Simulation summary

Na2Sc2TiSe6 (C2/m) by r²SCAN shifted to the HSE06 gap → theoretical onset above band gap 0.38 eV, onset of direct absorption at 10 per μm 1.80 eV, direct absorption at 589 nm 14 per μm, efficiency of an ideal solar cell 0.5 μm thick by direct absorption 21.2 %
Na₂Mn₂GeS₆ (C2/m, No. 12) by r²SCAN shifted to the HSE06 gap → theoretical onset above band gap 0.02 eV, onset of direct absorption at 10 per μm 1.95 eV, direct absorption at 589 nm 9.5 per μm, efficiency of an ideal solar cell 0.5 μm thick by direct absorption 26.0 %
MnMoF₆ (R3̄, No. 148) by r²SCAN+U shifted to the HSE06 gap → theoretical onset above band gap 0.12 eV, onset of direct absorption at 10 per μm 4.52 eV, direct absorption at 589 nm 0.00 per μm, efficiency of an ideal solar cell 0.5 μm thick by direct absorption 2.8 %
Cu₂ZrTeSe₂ (C2/m, No. 12) by r²SCAN shifted to the HSE06 gap → theoretical onset above band gap 0.26 eV, onset of direct absorption at 10 per μm 1.74 eV, direct absorption at 589 nm 16 per μm, efficiency of an ideal solar cell 0.5 μm thick by direct absorption 16.9 %
Rb₃Au₂TlBi₂ (Pm, No. 6) by r²SCAN+rVV10 shifted to the HSE06 gap → theoretical onset above band gap 0.99 eV, onset of direct absorption at 10 per μm 1.37 eV, direct absorption at 589 nm 35 per μm, efficiency of an ideal solar cell 0.5 μm thick by direct absorption 0.6 %
BiCuHfS₄ (Imma, No. 74) by r²SCAN shifted to the HSE06 gap → theoretical onset above band gap 0.43 eV, onset of direct absorption at 10 per μm 2.43 eV, direct absorption at 589 nm 4.8 per μm, efficiency of an ideal solar cell 0.5 μm thick by direct absorption 22.1 %
TlNp₂Br₆ (C2/m, No. 12) by r²SCAN+rVV10 shifted to the HSE06 gap → theoretical onset above band gap 0.07 eV, direct absorption at 589 nm 2.5 per μm, efficiency of an ideal solar cell 0.5 μm thick by direct absorption 28.2 %
Rb₂SbBrCl₆ (P1̄, No. 2) by r²SCAN+rVV10 shifted to the HSE06 gap → theoretical onset above band gap 0.19 eV, onset of direct absorption at 10 per μm 1.76 eV, efficiency of an ideal solar cell 0.5 μm thick by direct absorption 21.9 %
Dy₅V₂O₁₂ (P1̄, No. 2) by r²SCAN+U shifted to the HSE06 gap (remark: 4f levels left out) → theoretical onset above band gap 0.00 eV, onset of direct absorption at 10 per μm 1.77 eV, direct absorption at 589 nm 0.090 per μm, efficiency of an ideal solar cell 0.5 μm thick by direct absorption 11.7 %
C₁₀H₁₄N₂O₃ (P1̄, No. 2) by r²SCAN+rVV10 shifted to the HSE06 gap → theoretical onset above band gap 0.02 eV, onset of direct absorption at 10 per μm 3.01 eV, direct absorption at 589 nm 0.00 per μm, efficiency of an ideal solar cell 0.5 μm thick by direct absorption 5.3 %
Ac₃Re₂O₁₀ (C2/m, No. 12) by r²SCAN shifted to the HSE06 gap → theoretical onset above band gap 0.15 eV, onset of direct absorption at 10 per μm 1.41 eV, efficiency of an ideal solar cell 0.5 μm thick by direct absorption 25.6 %
CsK₃Ag₂Sb₂ (Pm, No. 6) by r²SCAN+rVV10 shifted to the HSE06 gap → theoretical onset above band gap 0.44 eV, onset of direct absorption at 10 per μm 2.26 eV, direct absorption at 589 nm 2.9 per μm, efficiency of an ideal solar cell 0.5 μm thick by direct absorption 19.1 %
MgRu₂O₆ (P4₂/mnm, No. 136) by r²SCAN shifted to the HSE06 gap → theoretical onset above band gap 0.16 eV, onset of direct absorption at 10 per μm 1.82 eV, direct absorption at 589 nm 18 per μm, efficiency of an ideal solar cell 0.5 μm thick by direct absorption 27.6 %
LaAcInN₃ (P2₁/m, No. 11) by r²SCAN shifted to the HSE06 gap → theoretical onset above band gap 0.20 eV, onset of direct absorption at 10 per μm 2.88 eV, direct absorption at 589 nm 2.9 per μm, efficiency of an ideal solar cell 0.5 μm thick by direct absorption 21.3 %
Sr₄N₂Cl₅ (Immm, No. 71) by r²SCAN+rVV10 shifted to the HSE06 gap → theoretical onset above band gap 0.76 eV, onset of direct absorption at 10 per μm 2.31 eV, direct absorption at 589 nm 0.033 per μm, efficiency of an ideal solar cell 0.5 μm thick by direct absorption 6.5 %
SrSiP2 (C2/c) by r²SCAN shifted to the HSE06 gap → theoretical onset above band gap 0.70 eV, onset of direct absorption at 10 per μm 3.02 eV, direct absorption at 589 nm 0.42 per μm, efficiency of an ideal solar cell 0.5 μm thick by direct absorption 13.2 %